Sr2MnOsO6 (P4/mmm) by PET-OMat-S (machine-learned potential) → unit-cell volume (10 atoms) 127.4 Å³, volume per atom 12.74 Å³